Q: What does r2SCAN give for Nb2Ta [Fd-3m]?
A: The bulk modulus is 190 GPa.